DFT results

## RuNiPd₄ [Amm2, No. 38]
vdW-DF2 results
density of states N(E) averaged over approximately EF ± 0.2 eV: 1.584 states/eV per atom
spin polarization P close to the Fermi level: -31.86 %
largest single-site spin moment (m_max): 1.549 μ_B